DFT results

Sr₆CdSn(BO₃)₆ (No. 148) | r²SCAN | strongest infrared line: 1175 cm-1 | strongest infrared line's intensity: 6769 km/mol | total infrared intensity: 22729 km/mol | highest polar longitudinal frequency: 1367 cm-1
rhombohedral RbDyO₂ (0001) on InSe (0001) [P-6m2] | r²SCAN+rVV10 | work of separation: 0.293 J/m² | shortest distance across: 3.63 Å